Simulation summary

rev-vdW-DF2 predicts that tetragonal TaAl₂ [I4/mmm] has a density of states within about 0.2 eV of the Fermi level of 0.680 states/eV per atom and a mean Fermi velocity of 5.185 10⁵ m/s.
DFT-r2SCAN predicts that triclinic Co₂F₇ [P-1] (remark: the magnetic order is undecided) has a largest atomic moment of 2.85 μB, a magnetisation of 0.00 T and a lead of parallel spins over the best other order of 0.0 meV per magnetic atom.